According to r²SCAN, COs<sub>2</sub>Zr<sub>4</sub> in Fd-3m, no. 227 (remark: metallic, and in good metals electrons carry most of the heat) has a ratio of bulk to shear moduli (K/G) of 2.29, a speed of longitudinal sound waves of 5.44 km/s, a shear sound velocity of 2.86 km/s, a Debye velocity of 3.19 km/s, a Debye temperature of 368 K and a minimum lattice thermal conductivity κ<sub>min</sub> of 0.93 W/mK. According to r²SCAN, Lu5Y3O12 in I212121 has a ratio of bulk to shear moduli (K/G) of 2.22, a speed of longitudinal sound waves of 5.72 km/s, a shear sound velocity of 3.03 km/s, a Debye velocity of 3.39 km/s, a Debye temperature of 416 K and a minimum lattice thermal conductivity κ<sub>min</sub> of 1.1 W/mK. According to r²SCAN, CaIr<sub>3</sub>Si<sub>7</sub> in R-3c, no. 167 (remark: metallic, and in good metals electrons carry most of the heat) has a ratio of bulk to shear moduli (K/G) of 1.76, a speed of longitudinal sound waves of 6.21 km/s, a shear sound velocity of 3.53 km/s, a Debye velocity of 3.93 km/s, a Debye temperature of 472 K and a minimum lattice thermal conductivity κ<sub>min</sub> of 1.2 W/mK. At the r²SCAN+U+rVV10 level, Cl<sub>8</sub>MgMn<sub>3</sub> in R-3m, no. 166 shows a ratio of bulk to shear moduli (K/G) of 1.84, a speed of longitudinal sound waves of 3.80 km/s, a shear sound velocity of 2.13 km/s, a Debye velocity of 2.37 km/s, a Debye temperature of 250 K and a minimum lattice thermal conductivity κ<sub>min</sub> of 0.56 W/mK. According to r²SCAN, Au<sub>2</sub>Ga<sub>3</sub>Mg<sub>2</sub> in C2/m, no. 12 (remark: metallic, and in good metals electrons carry most of the heat) has a ratio of bulk to shear moduli (K/G) of 3.32, a speed of longitudinal sound waves of 3.70 km/s, a shear sound velocity of 1.72 km/s, a Debye velocity of 1.93 km/s, a Debye temperature of 219 K and a minimum lattice thermal conductivity κ<sub>min</sub> of 0.57 W/mK. At the r²SCAN level, AgBiF<sub>4</sub> in I4<sub>1</sub>/amd, no. 141 shows a ratio of bulk to shear moduli (K/G) of 3.60, a speed of longitudinal sound waves of 3.98 km/s, a shear sound velocity of 1.79 km/s, a Debye velocity of 2.02 km/s, a Debye temperature of 243 K and a minimum lattice thermal conductivity κ<sub>min</sub> of 0.69 W/mK. At the r²SCAN+U level, Ca<sub>2</sub>MnO<sub>6</sub>W in R3, no. 146 shows a ratio of bulk to shear moduli (K/G) of 2.21, a speed of longitudinal sound waves of 5.97 km/s, a shear sound velocity of 3.17 km/s, a Debye velocity of 3.54 km/s, a Debye temperature of 456 K and a minimum lattice thermal conductivity κ<sub>min</sub> of 1.3 W/mK. According to r²SCAN, Cr<sub>3</sub>Zr in R-3m, no. 166 (remark: metallic, and in good metals electrons carry most of the heat) has a ratio of bulk to shear moduli (K/G) of 1.49, a speed of longitudinal sound waves of 5.04 km/s, a shear sound velocity of 3.00 km/s, a Debye velocity of 3.32 km/s, a Debye temperature of 390 K and a minimum lattice thermal conductivity κ<sub>min</sub> of 0.95 W/mK. According to r²SCAN, Rb4KHg3F12 in Im-3m (remark: metallic, and in good metals electrons carry most of the heat) has a ratio of bulk to shear moduli (K/G) of 4.15, a speed of longitudinal sound waves of 3.38 km/s, a shear sound velocity of 1.45 km/s, a Debye velocity of 1.63 km/s, a Debye temperature of 182 K and a minimum lattice thermal conductivity κ<sub>min</sub> of 0.49 W/mK. At the r²SCAN level, AuHf<sub>4</sub>Si<sub>4</sub> in C2/m, no. 12 (remark: metallic, and in good metals electrons carry most of the heat) shows a ratio of bulk to shear moduli (K/G) of 1.74, a speed of longitudinal sound waves of 5.08 km/s, a shear sound velocity of 2.90 km/s, a Debye velocity of 3.22 km/s, a Debye temperature of 373 K and a minimum lattice thermal conductivity κ<sub>min</sub> of 0.92 W/mK. According to r²SCAN+rVV10, C<sub>4</sub>H<sub>12</sub>BKO<sub>12</sub>Sr in P1, no. 1 has a ratio of bulk to shear moduli (K/G) of 2.53, a speed of longitudinal sound waves of 5.21 km/s, a shear sound velocity of 2.65 km/s, a Debye velocity of 2.97 km/s, a Debye temperature of 424 K and a minimum lattice thermal conductivity κ<sub>min</sub> of 1.3 W/mK. At the r²SCAN level, CLuRh<sub>3</sub> in Pm-3m, no. 221 (remark: metallic, and in good metals electrons carry most of the heat) shows a ratio of bulk to shear moduli (K/G) of 2.47, a speed of longitudinal sound waves of 5.41 km/s, a shear sound velocity of 2.77 km/s, a Debye velocity of 3.10 km/s, a Debye temperature of 384 K and a minimum lattice thermal conductivity κ<sub>min</sub> of 1.1 W/mK.